Q: What does PW91 give for monoclinic Ag3NbO4 (space group C2/c, monoclinic)?
A: The cell volume V is 515.1 Å³ and the number of atoms in the cell is 32.

Task: estimate the r2SCAN+rVV10 result for monoclinic GeSe4Te (space group Cm, monoclinic).
Answer: cell volume V (Z = 2) 352.7 Å³

Task: estimate the PBEsol result for SeZn.
Answer: cell volume V (Z = 4) 178.4 Å³

Task: estimate the r²SCAN result for CaMg4Pd2 (space group P42/mnm).
Answer: cell volume V 294.3 Å³, number of formula units Z 2 and volume per atom 21.02 Å³

Task: estimate the LDA result for hexagonal Ba3La (space group P-6m2, hexagonal).
Answer: cell volume V 182.7 Å³ and number of atoms in the cell 4

Q: What does BEEF-vdW give for Hf3ZrC2N2 (space group Pmm2)?
A: The cell volume V is 98.24 Å³ and the number of formula units Z is 1.

Q: What does EAM (force field) give for CoNi4Cu2 (space group C2/m)?
A: The cell volume V is 156.5 Å³ and the number of atoms in the cell is 14.

Q: What does PBEsol give for Ba2Ga3Al4Ge (space group P-4m2)?
A: The cell volume V is 221.1 Å³, the number of formula units Z is 1 and the volume per atom is 22.11 Å³.

Q: What does rMS-RPBEl give for tetragonal CSi5Y8 (space group I-4, tetragonal)?
A: The cell volume V is 661.2 Å³ and the number of atoms in the cell is 28.

Q: What does MS0 give for Zr3Te (space group P4/mmm)?
A: The cell volume V (4 atoms) is 100.5 Å³ and the volume per atom is 25.14 Å³.

Q: What does rVV10 give for C2F6Hg2O6S2 (space group P-1)?
A: The cell volume V is 262.9 Å³ and the number of formula units Z is 1.

Q: What does rVV10 give for cubic vacancy-ordered double perovskite I6Rb2Te?
A: The cell volume V (Z = 4) is 1580 Å³ and the volume per atom is 43.88 Å³.